beta-Zn2P2O7 (space group #12), conduction electrons | HSE06 + spin-orbit coupling | maximum power factor per unit relaxation time (PF/τ) at room temperature: 2.7 ×10¹⁰ W/(m K² s) | maximum power factor per unit relaxation time (PF/τ) at 600 K: 7.6 ×10¹⁰ W/(m K² s) | maximum power factor per unit relaxation time (PF/τ) at 900 K: 14 ×10¹⁰ W/(m K² s)
rhombohedral GeSb2Te4 (space group #160), Sb_Ge | r2SCAN+rVV10 with HSE06 band edges | trap level E_t − E_v (+/0): 0.40 eV | trap depth E_c − E_t (+/0): 0.00 eV
monoclinic Ca2MnTa2O8(001) (space group #15), top layer a half layer of O, then 2 O, O, Ca2MnTa2, O, 2 O, 2 O and 2 O, from the bulk band edges | HSE06 hybrid DFT | E_vac − E_CBM: 2.08 eV
orthorhombic Mg2Rh3Sb (space group #65) | r2SCAN meta-GGA | interband imaginary permittivity ε″ at 0.5 eV: 33 | interband imaginary permittivity ε″ at 0.75 eV: 28 | interband imaginary permittivity ε″ at 1 eV: 30 | interband imaginary permittivity ε″ at 1.25 eV: 25 | interband imaginary permittivity ε″ at 1.5 eV: 19 | interband imaginary permittivity ε″ at 2 eV: 16
monoclinic ordered In3Se3.5S0.5 (space group #12), short dopant–dopant distance | r2SCAN+rVV10 | electronic DOS in a window of about ±0.4 eV centered on the Fermi energy: 0.169 states/eV per atom
monoclinic ordered PtS0.75Se1.25 (space group #6), two-dimensional crystal, 1-layer | rVV10 | energy of cleavage: 0.50 J m-2
hexagonal Pt2Pd7(10-10) (space group #189), 6.6 Å thin film | HSE06 hybrid DFT | electronic DOS in a window of about ±0.2 eV centered on the Fermi energy: 1.166 states/eV per atom
rhombohedral Cd3Zn2S4Se (space group #160), -0.5% strain applied along the [11-20] axis | MACE-MPA-0 (machine-learned potential) | minimum optical phonon frequency ω_min at the Γ point (imaginary modes negative): 24.20 1/cm
orthorhombic SrCaAu2Zn (space group #44), +1% strain applied along the [001] axis | HSE06 hybrid DFT | minimum optical phonon frequency ω_min at the Γ point (imaginary modes negative): 54.71 1/cm
monoclinic Na2TlPuBr8 (space group #10) | HSE06 hybrid DFT | computed minimum vertical gap between the valence and conduction bands: 1.69 eV
Mg5ZnTe6 (space group P-31m) | PET-MAD-S 1.6 (machine-learned potential) (remark: without LO-TO splitting) | top zone-centre optical mode: 288 1/cm
monoclinic Bi4Se5 (space group #11) | r2SCAN meta-GGA (remark: without spin-orbit coupling) | computed E_gap: 0.13 eV
tetragonal Ca2MnO4 (space group #139) | r2SCAN meta-GGA | Θ_CW: -368 K
AgNiP (space group I4/mmm) | GGA-PBEsol | minimum optical phonon frequency ω_min at the Γ point (imaginary modes negative): 64.83 1/cm
Fr2MoBr6 (space group Fm-3m) | r2SCAN+U+rVV10 shifted to the HSE06 gap | α at 589 nm (direct transitions only): 4.8 per μm | theoretical maximum power conversion efficiency of a 0.5 μm thick solar cell from direct absorption: 24.8 %
Ag8Si (space group I4/mmm) | r2SCAN meta-GGA | interband ε_2 averaged over 800–2500 nm: 53